DFT results

[DFT-r2SCAN] CsKAg₂Te₂ (space group P3̄m1): single-crystal elastic constant C13 = 11.38 GPa, single-crystal elastic constant C33 = 26.83 GPa, single-crystal elastic constant C44 = 12.18 GPa, Hill-averaged Poisson ratio = 0.254, longitudinal sound velocity vl (polycrystalline) = 2.988 km/s, vt (polycrystal) = 1.716 km/s
[DFT-PBEsol] Ba₂Ag₂SeTeCl₂ (space group P4mm): single-crystal elastic constant C13 = 31.07 GPa, single-crystal elastic constant C33 = 50.33 GPa, single-crystal elastic constant C44 = 12.93 GPa, Hill-averaged Poisson ratio = 0.336, longitudinal sound velocity vl (polycrystalline) = 3.165 km/s, vt (polycrystal) = 1.574 km/s
[DFT-PBEsol] Cu4MnTe4 (space group I-42m): single-crystal elastic constant C13 = 52.33 GPa, single-crystal elastic constant C33 = 90.74 GPa, single-crystal elastic constant C44 = 26.50 GPa, largest atomic spin magnetic moment = 3.516 μB, Hill-averaged Poisson ratio = 0.344, longitudinal sound velocity vl (polycrystalline) = 3.672 km/s
[DFT-PBEsol] WRuN2 (space group P3m1): single-crystal elastic constant C13 = 262.3 GPa, single-crystal elastic constant C33 = 614.0 GPa, single-crystal elastic constant C44 = 58.37 GPa, direction-averaged Drude plasma frequency = 4.758 eV, Drude plasma frequency for light polarized in the basal plane = 4.600 eV, intraband plasma frequency ωp (E ∥ c) = 5.061 eV
[DFT-r2SCAN] NbIr₂Co (space group P4/mmm): single-crystal elastic constant C13 = 222.6 GPa, single-crystal elastic constant C33 = 486.1 GPa, single-crystal elastic constant C44 = 216.4 GPa, Hill-averaged Poisson ratio = 0.250, longitudinal sound velocity vl (polycrystalline) = 5.878 km/s, vt (polycrystal) = 3.393 km/s
[DFT-PBEsol] Cd₂ZnSeTe₂ (space group I4̄m2): single-crystal elastic constant C13 = 40.30 GPa, single-crystal elastic constant C33 = 61.81 GPa, single-crystal elastic constant C44 = 23.66 GPa, Hill-averaged Poisson ratio = 0.337, longitudinal sound velocity vl (polycrystalline) = 3.499 km/s, vt (polycrystal) = 1.734 km/s
[DFT-PBEsol] Sr₂PdSe (space group R3̄m): single-crystal elastic constant C13 = 31.05 GPa, single-crystal elastic constant C33 = 67.56 GPa, single-crystal elastic constant C44 = 30.07 GPa, Hill-averaged Poisson ratio = 0.275, longitudinal sound velocity vl (polycrystalline) = 3.731 km/s, vt (polycrystal) = 2.080 km/s
[DFT-PBEsol] Ti5Fe4Rh (space group P4/mmm): single-crystal elastic constant C13 = 152.9 GPa, single-crystal elastic constant C33 = 328.3 GPa, single-crystal elastic constant C44 = 70.59 GPa, largest atomic spin magnetic moment = 0.281 μB, Hill-averaged Poisson ratio = 0.325, longitudinal sound velocity vl (polycrystalline) = 6.568 km/s